Computed values

Calculations on a vacancy on the zinc sublattice (V_Zn) in zinc orthosilicate phase III with r²SCAN with HSE06 band edges yield a (-1/-2) CTL above the VBM of 2.36 eV and a (-1/-2) CTL below the CBM of 2.34 eV.

Calculations on the (100) surface of Cs2SnCl3Br (I4mm) (5.5 Å film) with HISS+SOC yield a surface electron affinity (EA) of 1.66 eV.

Calculations on Tm on Sr's site in K2SrP4O12 (I-4) with r²SCAN with HSE06 band edges (remark: further charges may be stable) yield a non-4f unpaired-electron count for net charge +1 of 0.00 and a non-4f unpaired-electron count for net charge 0 of 1.

With r²SCAN, we obtain for PtTlPb (F-43m) an E_f of -0.20 eV per atom.

Calculations on CuCoCr2Te6 (P-62m) with r²SCAN+rVV10 yield a volumetric mass density of 6.47 g/cm³, a formation energy ΔEcp relative to the most competing phases of 180 meV/atom, a cohesive energy of the solid of 3.32 eV per atom and a N(EF) of 0.37 per eV per atom.

With r²SCAN with HSE06 band edges, we obtain for interstitial Cr in K3MnCrO8 (R3m) (in equilibrium with the phases into which the crystal would decompose) (remark: further charges may be stable) a formation energy (charge +3, Fermi level at VBM) of 3.56 eV, a formation energy (charge +2, Fermi level at VBM) of 2.96 eV and a formation energy (charge +1, Fermi level at VBM) of 3.54 eV.

With r²SCAN + SOC, we obtain for electrons in Bi14Mo5O36 (C2) (remark: The electrons are so heavy that they may hop rather than move in bands, which the calculation assumes) a highest power factor normalised by the relaxation time at 300 K of 3.3 ×10¹⁰ W/(m K² s), a highest power factor normalised by the relaxation time at 600 K of 3.9 ×10¹⁰ W/(m K² s) and a highest power factor normalised by the relaxation time at 900 K of 3.9 ×10¹⁰ W/(m K² s).

Calculations on ZrH2Cl3 (P63/mmc) with r²SCAN+rVV10 yield a VLT (10 nm film) of 98 %, a width of the hyperbolic region of 1.95 eV and a mean imaginary part of the interband dielectric function from 800 to 2500 nm of 0.16.

Calculations on a free-standing 2D crystal of zirconium silicon telluride (uniaxial ε = +3% along the shortest lattice translation) with LAK yield a uniaxial stress as force per unit width (positive for tension) of 5.055 N/m.

Calculations on La3CuO6 (Cmc2_1) with HSE yield an ε_inf of 4.61, a refr. index of 2.15, a linear birefringence of 0.073, a normal-incidence reflectivity from ε∞ of 0.133 and an αel of 20.6 Å³ per formula unit.

Calculations on NbNi5 (F-43m) with r²SCAN yield a dip position in the reflection spectrum of 580 nm and a reflectance at the dip of 57 %.

Calculations on CaScS2 (R-3m) with r²SCAN yield a rigidity modulus of 57.1 GPa, a Young's modulus of elasticity of 139 GPa, a transverse contraction ratio of 0.22, a volumetric mass density of 3.10 g/cm³, a hydrostatic bulk modulus of 81.7 GPa and a universal anisotropy index (5G_V/GR + KV/KR − 6) of 0.57.